Within r2SCAN+U, Co₃Mn₅O₉ [P2₁] (temperature: 300) (remark: without scattering by spins) is found to have a phonon thermal conductivity κ_ph in the direction where it is highest, from the Boltzmann equation with r2SCAN+U at 300 K of 3.24 W/m-K, an orientation-averaged κ_ph at 300 K with all elements monoisotopic (Boltzmann transport, r2SCAN with a Hubbard U correction) of 2.59 W/m-K, a BTE-calculated LTC along the a axis at 300 K using r2SCAN+U of 2.37 W/m-K, a lattice thermal conductivity along the b axis at 300 K (BTE, r2SCAN+U) of 3.24 W/m-K and a κ_L along c at 300 K (r2SCAN+U, phonon BTE) of 2.17 W/m-K.
Within r2SCAN+U, MgO₁₀V₄ [Amm2] (temperature: 300) (remark: without scattering by spins) is found to have a phonon thermal conductivity κ_ph in the direction where it is highest, from the Boltzmann equation with r2SCAN+U at 300 K of 3.70 W/m-K, an orientation-averaged κ_ph at 300 K with all elements monoisotopic (Boltzmann transport, r2SCAN with a Hubbard U correction) of 2.92 W/m-K, a BTE-calculated LTC along the a axis at 300 K using r2SCAN+U of 3.33 W/m-K and a lattice thermal conductivity along the b axis at 300 K (BTE, r2SCAN+U) of 3.70 W/m-K.
Within r2SCAN+U, LiLuMo₃O₈ [P6₃mc] (temperature: 300) is found to have a phonon thermal conductivity κ_ph in the direction where it is highest, from the Boltzmann equation with r2SCAN+U at 300 K of 8.46 W/m-K, an orientation-averaged κ_ph at 300 K with all elements monoisotopic (Boltzmann transport, r2SCAN with a Hubbard U correction) of 7.55 W/m-K, a four-phonon contribution to the total scattering rate of heat-carrying phonons at 300 K (BTE, r2SCAN+U) of 2.9 %, a MFP above which phonons contribute half of κ_L at 300 K from the Boltzmann transport equation with r²SCAN+U of 61.1 nm, a BTE-calculated LTC along the a axis at 300 K using r2SCAN+U of 8.46 W/m-K and a lattice thermal conductivity along the b axis at 300 K (BTE, r2SCAN+U) of 8.46 W/m-K.